First-principles data

We ran r²SCAN+rVV10 on Sn6P2TeSe3 (space group C2/m) and found that its E_hull is 83 meV/atom, its cohesive energy (E_coh) is 3.43 eV atom⁻¹, its Fermi-level density of states is 0.37 per eV per atom, its γ_bare is 10.6 mJ/(mol K²), its crystal density is 6.18 g/cm³ and its formation energy per atom including spin-orbit coupling is -0.216 eV atom⁻¹.
When Mn3RhP2 (space group Pmc2_1) is calculated with DFT-r2SCAN, the E_hull is 7 meV/atom, the cohesive energy (E_coh) is 4.30 eV atom⁻¹, the Fermi-level density of states is 0.47 per eV per atom, the γ_bare is 6.60 mJ/(mol K²) and the crystal density is 6.81 g/cm³.
When Na2PdH2 (space group I4/mmm) is calculated with DFT-r2SCAN, the E_hull is 0.0 meV/atom, the cohesive energy (E_coh) is 2.51 eV atom⁻¹, the Fermi-level density of states is 0.07 per eV per atom, the γ_bare is 0.80 mJ/(mol K²) and the crystal density is 3.64 g/cm³.
We ran r²SCAN+U on Cu3MgNi4O12 (space group Im-3) and found that its E_hull is 92 meV/atom, its Fermi-level density of states is 0.18 per eV per atom, its γ_bare is 8.6 mJ/(mol K²) and its crystal density is 5.91 g/cm³.